Computed values

crystal, symmetry, functional, result
Gd3ScO6, Cmc2_1, r2SCAN+rVV10, wavenumber of the lowest optical phonon at the Γ point 75 cm^-1
Ca4HfTi3Si4O20, P-1, PBE0, wavenumber of the lowest optical phonon at the Γ point 72 cm^-1; highest phonon frequency at Γ with the non-analytical term correction 1045 cm^-1